Simulation summary

Within DFT-r2SCAN, Ni2In-type dicobalt germanide is found to have a volume of the unit cell (Z = 2) of 67.01 Å³.
Co4Pd3 [Immm] was studied in PET-OMat-S (machine-learned potential), where its cell volume equals 181.2 Å³, its number of atoms in the cell equals 14 and its volume per atom equals 12.94 Å³.
Within DFT-r2SCAN, V5Sn [Cmmm] is found to have a conventional cell volume of 173.4 Å³ and a number of formula units Z of 2.
MnP-type palladium monogermanide [Pnma] was studied in CHGNet 0.3.0 (machine-learned potential), where its volume of the conventional unit cell equals 134.0 Å³ and its number of formula units Z equals 4.
BaSnO3 [R-3] was studied in r²SCAN+D3(BJ), where its unit cell volume (hexagonal axes) equals 480.5 Å³ and its number of atoms in the cell equals 30.
CeOI2 [R3m] was studied in SevenNet-l3i5+D3(BJ) (machine-learned potential), where its unit cell volume (hexagonal axes) equals 327.6 Å³ and its number of atoms in the cell equals 12.
silica (SiO2) [Pna2_1] was studied in DFT-PBE, where its unit cell volume equals 184.9 Å³, its number of formula units Z equals 4 and its volume per atom equals 15.41 Å³.
Within DFT-r2SCAN, YAuSi [P6_3mc] is found to have a unit cell volume (6 atoms) of 123.9 Å³ and a volume per atom of 20.65 Å³.
Within DFT-r2SCAN, Cs2Sn2BrCl5 [I4/mmm] is found to have a unit cell volume (20 atoms) of 704.8 Å³ and a volume per atom of 35.24 Å³.
La2Cu2Cd [P4/mbm] was studied in DFT-r2SCAN, where its unit cell volume equals 241.5 Å³, its number of formula units Z equals 2 and its volume per atom equals 24.15 Å³.
Within DFT-PBEsol, Sr2ZnO2Br2 [C2/m] is found to have a volume of the unit cell of 298.1 Å³, a number of formula units Z of 2 and a volume per atom of 21.29 Å³.
Within DFT-r2SCAN, Y4ZrSi3 [I4/mcm] is found to have a conventional cell volume of 753.0 Å³, a number of atoms in the cell of 32 and a volume per atom of 23.53 Å³.
Lu3BeB5 [P-62m] was studied in DFT-r2SCAN, where its conventional cell volume (Z = 1) equals 105.5 Å³.
MgLaRh4 [F-43m] was studied in TM, where its cell volume (Z = 4) equals 418.7 Å³ and its volume per atom equals 17.45 Å³.
Within MS-PBEl, Hf2Nb2VN5 [P3m1] is found to have a volume of the unit cell (10 atoms) of 107.8 Å³.
Within r²SCAN+D3(BJ)-ATM, yttrium niobate (YNbO4) [C2/m] is found to have a cell volume (Z = 4) of 365.2 Å³ and a volume per atom of 15.22 Å³.
Within DFT-PBE, LaIr2BeB [Fdd2] is found to have a unit cell volume of 649.6 Å³ and a number of formula units Z of 8.
NaBeN [P42/mmc] was studied in r²SCAN+rVV10, where its unit cell volume (Z = 2) equals 72.42 Å³.
Within HSE03, Hf3Zr2In3 [Immm] is found to have a conventional cell volume of 352.5 Å³, a number of atoms in the cell of 16 and a volume per atom of 22.03 Å³.
CaPd2O2(SeO4) [P2_1/m] was studied in DFT-r2SCAN, where its cell volume V (20 atoms) equals 279.6 Å³ and its volume per atom equals 13.98 Å³.
Within MACE-MPA-0 (machine-learned potential), Cd3SnSeTe3 [R3m] is found to have a volume of the conventional unit cell (hexagonal axes, Z = 3) of 685.4 Å³.
Li2TaSbO6 [R-3] was studied in DFT-PBEsol, where its unit cell volume (hexagonal axes) equals 315.9 Å³ and its number of atoms in the cell equals 30.
NaFeF3 [Cmcm] was studied in SevenNet-0 (machine-learned potential) (remark: doubtful: it relaxed to a cell whose proportions differ from the given one's by over 8%), where its unit-cell volume equals 248.9 Å³, its number of atoms in the cell equals 20 and its volume per atom equals 12.45 Å³.
Er3V2MnGe6 [Cmmm] was studied in DFT-PBE, where its unit-cell volume (48 atoms) equals 864.5 Å³.
Within DFT-r2SCAN, PtSc4Se2S [P2/m] is found to have a unit cell volume of 159.8 Å³ and a number of atoms in the cell of 8.
GaAlAsSb [R3m] was studied in DFT-r2SCAN, where its unit cell volume (hexagonal axes) equals 622.7 Å³ and its number of formula units Z equals 6.
Cd4SSe3 [Amm2] was studied in DFT-PBEsol, where its unit cell volume equals 438.5 Å³ and its number of formula units Z equals 2.
Cd4SSe2Te [P3m1] was studied in DFT (LDA), where its unit cell volume equals 223.3 Å³, its number of atoms in the cell equals 8 and its volume per atom equals 27.92 Å³.
Within DFT-r2SCAN, La2MgAg3Ga4 [P-4m2] is found to have a unit cell volume (Z = 1) of 215.2 Å³.
Hf4Ti2PdSb [Pm] was studied in r²SCAN-L, where its cell volume equals 155.6 Å³ and its number of atoms in the cell equals 8.
VW4Sb [P4/nmm] was studied in DFT-r2SCAN, where its unit cell volume (Z = 2) equals 209.5 Å³.
Within DFT-r2SCAN, Rb2MoOCl5 [I4mm] is found to have a unit cell volume (18 atoms) of 491.6 Å³.